Computed values

VRh on β-Ga2O3(-201) / r²SCAN / specific interfacial energy 0.68 J/m2
CdHg₂TeSe₂ [No. 44] / r2SCAN+rVV10 / magnetic moment per atom 0.00 μB per atom
Tutton salt Cs₂Mn(SO₄)₂·6H₂O / r2SCAN+U / B0 25 GPa
C₅H₈O₅ [No. 5] / r2SCAN+rVV10 / E_above_hull 172 meV per atom / energy of cohesion 4.63 eV per atom / density 1.58 g/cc
Ce₄O₄S₃ [No. 55] / r²SCAN / optical absorption per unit volume of a small spherical particle in water between 400 and 700 nm 7.5 μm²/μm³ / optical absorption per unit volume of a small spherical particle in water between 700 and 1350 nm 0.50 μm²/μm³
LaB₂O₄Cl [No. 2] / HSE / calculated band gap Eg 6.66 eV
21H-silicon carbide / r²SCAN / elastic tensor component C11 523 GPa / elastic tensor component C12 110 GPa / elastic tensor component C13 51.9 GPa / elastic tensor component C33 575 GPa / elastic tensor component C44 175 GPa / elastic tensor component C14 7.9 GPa
yttrium copper telluride (Y₂CuTe) [No. 63] / r2SCAN+rVV10 / density of states at the Fermi energy including spin-orbit interaction 0.45 per eV per atom